DFT results

Q: What does r²SCAN0 give for L10 HgPt?
A: The cell volume V (Z = 1) is 34.64 Å³ and the volume per atom is 17.32 Å³.

Q: What does r2SCAN meta-GGA give for hexagonal AlIn2P3 (P63mc)?
A: The unit cell volume (Z = 2) is 287.2 Å³.

Q: What does r²SCAN+rVV10 give for BaAl2Po4 (I422)?
A: The unit cell volume is 525.7 Å³ and the number of atoms in the cell is 14.

Q: What does r2SCAN meta-GGA give for tetragonal ZnIr2Ru3Si4 (P4/mmm)?
A: The unit cell volume is 127.9 Å³ and the number of formula units Z is 1.

Task: estimate the r2SCAN meta-GGA result for tetragonal AlNa2BO4 (I-4).
Answer: cell volume (16 atoms) 164.5 Å³ and volume per atom 10.28 Å³

Task: estimate the OFR2 result for rhombohedral Sc3Sb2 (R-3m).
Answer: cell volume (hexagonal axes) 758.2 Å³, number of formula units Z 6 and volume per atom 25.27 Å³

Q: What does r2SCAN meta-GGA give for KSbO3-type Ru3Bi3O11?
A: The unit cell volume (Z = 4) is 807.2 Å³.

Q: What does DFT-LDA give for hexagonal SnAuCu6 (P-6m2)?
A: The volume of the unit cell (8 atoms) is 103.2 Å³.

Task: estimate the GFN1-xTB (tight binding) result for Ga3Al2SbAs4 (R3m).
Answer: volume of the conventional unit cell (hexagonal axes) 720.6 Å³ and number of formula units Z 3

Q: What does r2SCAN meta-GGA give for tetragonal GaMgCa2N (P4/mmm)?
A: The cell volume V is 101.4 Å³, the number of formula units Z is 1 and the volume per atom is 20.28 Å³.

Q: What does mBEEF give for Ba2GeTe3 (P-3m1)?
A: The unit cell volume (Z = 1) is 230.1 Å³ and the volume per atom is 38.36 Å³.

Task: estimate the GGA-PBEsol result for monoclinic Ag2CuFr3Sb2 (C2/m).
Answer: unit-cell volume (16 atoms) 578.7 Å³

Q: What does SevenNet-l3i5 (machine-learned potential) give for tetragonal Zn3Au4Ti (I4/mmm)?
A: The volume of the unit cell is 531.3 Å³ and the number of formula units Z is 4.

Task: estimate the r2SCAN meta-GGA result for monoclinic CdPb4Se2Te3 (Cm).
Answer: unit cell volume (Z = 2) 626.2 Å³

Task: estimate the SevenNet-0 (machine-learned potential) result for monoclinic AgAu4Ti (C2/m).
Answer: volume of the conventional unit cell 212.6 Å³, number of formula units Z 2 and volume per atom 17.72 Å³

Q: What does GGA-PBEsol give for orthorhombic W3HfB4 (Pmm2)?
A: The cell volume V (Z = 1) is 85.87 Å³.

Q: What does r2SCAN meta-GGA give for hexagonal Zn3LuP3 (P63/mmc)?
A: The cell volume V (Z = 2) is 264.5 Å³.

Q: What does r2SCAN meta-GGA give for orthorhombic rhenium trioxide (Cmcm)?
A: The unit cell volume is 200.8 Å³, the number of formula units Z is 4 and the volume per atom is 12.55 Å³.

Q: What does GGA-PBEsol give for Sr4Al2Ge2AsP (Pm)?
A: The unit cell volume is 282.2 Å³ and the number of formula units Z is 1.

Q: What does GGA-PBEsol give for LaAuCdGe2 (I-4m2)?
A: The volume of the unit cell (Z = 2) is 211.1 Å³.

Task: estimate the r2SCAN meta-GGA result for monoclinic FeMn5C3 (P21).
Answer: volume of the unit cell 185.2 Å³ and number of atoms in the cell 18

Task: estimate the PET-MAD-S 1.6 (machine-learned potential) result for orthorhombic HgPb3SeTe3 (Amm2).
Answer: volume of the conventional unit cell (16 atoms) 550.7 Å³ and volume per atom 34.42 Å³

Q: What does HSE06 hybrid DFT give for hexagonal Sm3NaSiTe3S4 (P63)?
A: The unit cell volume is 607.0 Å³ and the number of atoms in the cell is 24.

Task: estimate the r²SCANh result for monoclinic Cu3Li5S4 (Pm).
Answer: unit cell volume (12 atoms) 165.0 Å³